DFT results

DFT-r2SCAN run on Ba₃U₂O₁₉As₄ (C2/c) finished: hull distance = 0.0 meV/atom, atomization energy per atom = 5.40 eV per atom, crystal density = 5.58 g/cc, formation energy E_f calculated with spin–orbit coupling (SOC) = -2.458 eV per atom
DFT-r2SCAN run on Ti5PdZn2 (I4/mmm) finished: volume-normalised absorption cross-section of a small spherical particle in water over 400–700 nm = 15 μm²/μm³, volume-normalised absorption cross-section of a small spherical particle in water over 700–1350 nm = 4.8 μm²/μm³
DFT-r2SCAN run on Rb₂CdCr₂O₈·2H₂O (P1̄) finished: C11 = 53.1 GPa, C12 = 17.5 GPa, C13 = 39.2 GPa, C22 = 49.7 GPa, C23 = 19.4 GPa, C33 = 63.8 GPa
r2SCAN+rVV10 run on coloradoite (mercuric telluride) finished: single-axis rms displacement u_rms (Hg, 0 K) = 0.051 Å, single-axis rms displacement u_rms (Te, 0 K) = 0.044 Å
r2SCAN+rVV10 with HSE06 band edges run on trigonal MgCl₂(0001)/cubic AlAs(110) heterojunction finished: valence band discontinuity ΔE_v (positive if higher in MgCl₂) = -3.24 eV, conduction band discontinuity ΔE_c (positive if higher in MgCl₂) = 1.78 eV
r2SCAN+rVV10+SOC run on Pb₇C₃ (Imm2) finished: average DOS within approximately ±0.2 eV of the Fermi level = 0.304 states/eV per atom
r2SCAN+rVV10 with HSE06 band edges run on ordered MgBr₀.₅Cl₁.₅ (R3̄m), V_Br center (remark: further charges may be stable) finished: ZPL (h⁺ capture at q = 0) = 4.38 eV, lattice relaxation energy for hole capture by the 0 charge state = 1.62 eV, mean phonon energy ħω for hole capture at q = 0 = 32 meV, lower-bound estimate of the Huang–Rhys parameter S for hole trapping in charge state 0 = 50.9, classical hole capture barrier (q = 0) = 1.18 eV, E_em (radiative h⁺ capture, initial charge 0) = 2.76 eV
PBEsol, at the ground state's structure run on AlSrLi₃O₄ (P1̄) finished: Ce(III) 5d level depth below E_C (est.) = 1.66 eV
r2SCAN shifted to the HSE06 gap run on ZrTlS₂F (P2₁/m) finished: RI (589 nm, ⊥ bc plane) = 2.30, index of refraction for c-polarized light (589 nm) = 2.87, index of refraction along b at a wavelength of 589 nm = 2.98
DD-r2SCANH run on Co3AlO6 (Pc) finished: calculated energy band gap = 3.10 eV
DFT-r2SCAN run on Al₂Pt₉Y (P4/mmm) finished: shear modulus G = 80.8 GPa, Young modulus = 216 GPa, Poisson's ratio σ = 0.34, crystal density = 16.9 g/cc, bulk modulus = 222 GPa, Ranganathan–Ostoja-Starzewski anisotropy index = 0.31
rev-vdW-DF2 run on AlNb (P2₁/m) finished: cell volume per atom = 16.8 A^3/atom
DFT-r2SCAN run on In₂Au₈Ge (Immm) finished: ε_1 at 633 nm = -16, Im(ε) at 633 nm = 18
r2SCAN+rVV10 with HSE06 band edges run on antimony tritelluride (C2/m), I_Te center, site 4i at 0.43 0 0.14, in the growth that favours it most finished: defect formation energy E^f for a mid-gap Fermi level = 0.87 eV
r2SCAN+rVV10 shifted to the HSE06 gap run on BeCs₄H₆ (Cm) finished: refractive index (589 nm, 9° from c) = 1.74, index of refraction along b at a wavelength of 589 nm = 1.75, 589 nm index of refraction with vibration direction approximately normal to (100) = 1.75
DFT-r2SCAN run on ZnAg₂Ca₄ (R3̄m) finished: ε_1 at 633 nm = -9.2, Im(ε) at 633 nm = 4.6